Simulation summary

Q: What does LDA give for Sn5SiP6 (Cm) (remark: doubtful: it includes the strain energy of another functional's geometry)?
A: The mixing enthalpy with respect to R3m SiP and R3m SnP is 19.01 meV/atom.